SevenNet-l3i5 (machine-learned potential) gives orthorhombic La2Cu2O5 in Pbam, No. 55 a unit cell volume of 226.9 Å³ and a number of atoms in the cell of 18.
r2SCAN+rVV10 gives monoclinic Ti2S3Se in Pm, No. 6 a unit cell volume of 120.2 Å³ and a number of atoms in the cell of 6.
r2SCAN+rVV10 gives BaAg2SiS4 in I222 a unit cell volume of 362.4 Å³ and a number of atoms in the cell of 16.
r2SCAN meta-GGA predicts that cubic MgCuP in F-43m, No. 216 has a unit cell volume of 194.3 Å³ and a number of atoms in the cell of 12.
DFT (PBE) gives rhombohedral NaFe(CN)3 in R-3m, No. 166 a cell volume V (hexagonal axes, Z = 6) of 740.2 Å³.
r2SCAN meta-GGA predicts that ZnScGaTiO6 in P-1 has a unit cell volume (Z = 2) of 228.2 Å³.
r2SCAN meta-GGA gives monoclinic NaLi2TiF8 in P2/m, No. 10 a volume of the conventional unit cell of 139.2 Å³ and a number of atoms in the cell of 12.
PET-MAD-S 1.6 (machine-learned potential) gives tetragonal TiPtCu in P4/nmm, No. 129 a cell volume V of 87.86 Å³, a number of atoms in the cell of 6 and a volume per atom of 14.64 Å³.
r2SCAN meta-GGA gives ZrAuCu in P-6m2 a unit cell volume (3 atoms) of 50.82 Å³.
optB88-vdW gives monoclinic TaNb4N5 in C2/m, No. 12 a unit cell volume of 219.6 Å³ and a number of formula units Z of 2.
DFT (PBEsol) gives cubic Ca6HfSe8 in Fm-3m, No. 225 a volume of the conventional unit cell of 1582 Å³ and a number of atoms in the cell of 60.
DFT (PBEsol) gives NdB4 in P4/mbm a volume of the unit cell (Z = 4) of 211.4 Å³.
r2SCAN+rVV10 gives orthorhombic Sr2SnC3 in Fmmm, No. 69 a unit cell volume of 5465 Å³ and a number of atoms in the cell of 240.
r2SCAN meta-GGA gives dolomite-type BaTi(BO3)2 a cell volume V (hexagonal axes, Z = 3) of 360.9 Å³.
DFT (PBEsol) gives orthorhombic Ti2HfVSi8 in C222, No. 21 a unit-cell volume of 336.6 Å³ and a number of atoms in the cell of 24.
r2SCAN meta-GGA predicts that tetragonal In2AlSe4 in I-4, No. 82 has a cell volume of 410.6 Å³ and a number of formula units Z of 2.